Simulation summary

crystal	symmetry	functional	enthalpy of formation [eV per atom]
orthorhombic Zn5MgS6	Pmm2, #25	DFT (r2SCAN)	-1.10